Task: estimate the r2SCAN meta-GGA result for Au6Ag5Mn [Immm, orthorhombic].
Answer: average Mn Bader charge 1.04 e, average Ag Bader charge 0.18 e and average Au Bader charge -0.32 e

Task: estimate the r²SCAN with HSE06 band edges result for the N_O defect in pyrochlore Sn2Lu2O7 (Wyckoff site 48f, x = 0.41, y = 0.12, z = 0.12).
Answer: free-to-bound emission linewidth at 300 K (electron capture in charge state 0) 0.67 eV

Q: What does r2SCAN meta-GGA give for LaPt3Ga6 [P21/m]?
A: The density of states at the Fermi level is 0.32 per eV per atom.

Task: estimate the r2SCAN meta-GGA result for a (012)-oriented B31 NiSi surface (spin-restricted).
Answer: E_surf 1.81 J m⁻²

Task: estimate the r²SCAN shifted to the HSE06 gap + spin-orbit coupling result for BiGaIr2S6 [P21/m].
Answer: calculated onset–gap separation (E_onset − E_gap) 0.13 eV, lowest photon energy with direct absorption coefficient α_dir ≥ 10 μm⁻¹ 2.12 eV, direct optical absorption coefficient α at λ = 589 nm 9.8 per μm and limiting efficiency of a 0.5-micrometre-thick solar cell based on the direct absorption spectrum 26.1 %

Q: What does r²SCAN+rVV10 with HSE06 band edges give for the Te_i defect in NiAs-type MgTe (optimal growth conditions for forming the defect)?
A: The E_f(q = +2, EF = E_VBM) is 2.48 eV, the E_f(q = +1, EF = E_VBM) is 2.86 eV, the E_f(q = 0, EF = E_VBM) is 2.76 eV and the E_f(q = -1, EF = E_VBM) is 5.04 eV.

Q: What does r²SCAN+rVV10 give for In3Cu3SiSe8 [P-4, tetragonal]?
A: The C16 is -0.7 GPa.

Q: What does HSE06 + spin-orbit coupling give for holes in orthorhombic BaF2 [Pnma, orthorhombic] (remark: The holes are so heavy that they may hop rather than move in bands, which the calculation assumes)?
A: The maximum power factor per unit relaxation time (PF/τ) at 300 K is 14 ×10¹⁰ W/(m K² s), the maximum power factor per unit relaxation time (PF/τ) at 600 K is 17 ×10¹⁰ W/(m K² s) and the maximum power factor per unit relaxation time (PF/τ) at 900 K is 17 ×10¹⁰ W/(m K² s).

Task: estimate the GGA-PBEsol result for Sn2RbKS2O [C2/m, monoclinic].
Answer: electron effective mass 0.23 m_0

Task: estimate the r²SCAN+rVV10 result for the (11-21) surface of SrPt5 [P6/mmm].
Answer: E_surf 1.91 J m⁻²

Q: What does r2SCAN meta-GGA give for PdLi2P2O7 [Imma, orthorhombic] (at T = 600 K)?
A: The median MFP of heat-carrying phonons is 13 nm, the median group speed of heat-conducting phonon modes is 2.4 km/s and the median heat-carrier lifetime is 4.6 ps.

Q: What does r²SCAN+rVV10 give for SnInCuSe4 [I-4, tetragonal]?
A: The specific heat capacity at constant volume cV (T = 298 K) is 0.272 J/(g K).

Q: What does r2SCAN meta-GGA give for Au2NiMg [P4/mmm, tetragonal]?
A: The cell volume per atom is 15.2 Å³/atom.

Task: estimate the r2SCAN meta-GGA result for Zn3Pt2Ca2 [C2/m, monoclinic].
Answer: resistivity–mean free path product along the worst axis 20.4 ×10⁻¹⁶ Ω m²

Task: estimate the r²SCAN with HSE06 band edges result for the V_Cu defect in enargite-type Cu3SbS4 (4b lattice site, (x, y, z) = (0.25, 0.33, 0.5), growth limit where this defect forms most easily) (remark: further charges may be stable).
Answer: defect formation enthalpy with the Fermi energy at midgap 0.31 eV

Q: What does r2SCAN meta-GGA give for VTl3Se4 [I-43m, cubic]?
A: The crystallographic density Dx is 6.79 g/cm3, the energy relative to competing phases is -64 meV per atom and the energy of cohesion is 3.29 eV atom⁻¹.

Q: What does r²SCAN + spin-orbit coupling give for NiCo5Mg2B2 [P4/mbm, tetragonal]?
A: The nickel orbital moment m_orb for S ∥ c is 0.094 Bohr magnetons and the orbital moment per Ni atom (M ∥ a) is 0.067 Bohr magnetons.

Q: What does r²SCAN+D3 give for Mo3K2O10 [C2/c, monoclinic]?
A: The unit-cell parameter a is 13.897 Å, the lattice parameter b is 7.823 Å, the unit-cell parameter c is 8.850 Å and the β angle is 99.22 degrees.

Task: estimate the r²SCAN with HSE06 band edges result for the Na_K defect in tetragonal KHF2 (optimal growth conditions for forming the defect).
Answer: E_f(q = +1, EF = E_VBM) -2.53 eV and E_f(q = 0, EF = E_VBM) 0.23 eV

Task: estimate the r²SCAN+U result for a (01-12)-oriented CrCuO2 surface [R-3m, rhombohedral] (terminated by O over CuCr).
Answer: μ_loc (topmost Cr atoms) 2.39 Bohr magnetons

Task: estimate the r2SCAN meta-GGA result for CoMn3P4 [Pm, monoclinic].
Answer: Mn 3d electron count per atom (filled states) 5.9, occupied Mn 3d band centre relative to EF -2.64 eV, Co 3d electron count per atom (filled states) 8.0, occupied Co 3d band centre relative to EF -2.43 eV, P 3p electron count per atom (filled states) 3.6 and occupied P 3p band centre relative to EF -4.91 eV

Q: What does r2SCAN meta-GGA give for La3Mg2Ag [P4/mmm]?
A: The absorption cross section per unit volume of a small sphere in water from 400 to 700 nm is 22 μm²/μm³ and the absorption cross section per unit volume of a small sphere in water from 700 to 1350 nm is 5.4 μm²/μm³.

Q: What does r2SCAN meta-GGA give for Al6RhRu5 [Cmmm, orthorhombic]?
A: The ΔEf is -0.80 eV atom⁻¹.

Task: estimate the r2SCAN meta-GGA result for Sc3Pd4In2 [P-3m1].
Answer: reflection dip wavelength λ_dip 520 nm and reflectance at the dip minimum 36 %

Q: What does r²SCAN+rVV10 give for C13H17NO [P2_1, monoclinic]?
A: The C 2p electron count per atom (filled states) is 2.9, the normalized first moment of the occupied C 2p projected density of states about the VBM is -4.18 eV, the H 1s electron count per atom (filled states) is 0.7, the normalized first moment of the occupied H 1s projected density of states about the VBM is -4.72 eV, the O 2p electron count per atom (filled states) is 4.7 and the normalized first moment of the occupied O 2p projected density of states about the VBM is -2.34 eV.

Q: What does r²SCAN with HSE06 band edges give for the H_i defect in La2Se3O9 [Pnma, orthorhombic] (optimal growth conditions for forming the defect)?
A: The E_f(q = +1, EF = E_VBM) is -1.61 eV, the E_f(q = 0, EF = E_VBM) is 2.09 eV and the E_f(q = -1, EF = E_VBM) is 4.70 eV.

Task: estimate the r2SCAN meta-GGA result for Hf4C2O [C2/m] (remark: metallic, and in good metals electrons carry most of the heat).
Answer: ratio of bulk modulus to shear modulus 1.59, longitudinal sound velocity 5.25 km/s, transverse wave speed cT 3.07 km/s, Debye-averaged speed of sound 3.40 km/s, Debye temperature θD 422 K and κL,min 1.1 W/(m K)

Q: What does r2SCAN meta-GGA give for Cd2AgRb3F9 [P-3m1, trigonal]?
A: The MFA critical temperature Tc is 225 K, the θCW is 225 K and the width of the magnon spectrum is 178 meV.

Task: estimate the r2SCAN meta-GGA result for Cd4Al2PNO4 [Cm] (remark: doubtful).
Answer: average high-frequency dielectric constant 5.946 and n_avg (long-wavelength limit, mean over directions) 2.438

Task: estimate the r²SCAN+U result for VCrFrF6 [Imma, orthorhombic].
Answer: saturation magnetic polarisation Js 0.49 T and degree of spin polarisation at the Fermi energy 100 %

Task: estimate the r2SCAN meta-GGA result for ZnCa3N [Pm-3m, cubic].
Answer: first-order pressure coefficient of the electronic gap -11.4 meV/GPa, calculated V(dE_g/dV) 0.58 eV, calculated derivative of the smallest direct gap with respect to ln V -0.01 eV, volume scaling exponent of the magnetic moment -0.12 and bulk modulus 51.3 GPa

Task: estimate the r2SCAN meta-GGA result for Ga2Co3Mn [Cmmm, orthorhombic].
Answer: cell volume per atom 11.8 Å³/atom